Calculated properties

When tetragonal In4SbTe3 (I4/mmm) is calculated with Eliashberg theory (on r2SCAN's linear response, with PBEsol's spin-orbit correction), the electron–phonon coupling constant times mean square phonon energy (r2SCAN, including any spin–orbit correction) is 56 meV² and the r2SCAN logarithmically averaged phonon energy ħω_log, with the spin-orbit coupling correction if any is 9.4 meV.
When Ta4CN (C2/m) is calculated with Eliashberg theory (on r2SCAN's linear response, with PBEsol's spin-orbit correction), the electron–phonon coupling constant times mean square phonon energy (r2SCAN, including any spin–orbit correction) is 561 meV² and the r2SCAN logarithmically averaged phonon energy ħω_log, with the spin-orbit coupling correction if any is 20.8 meV.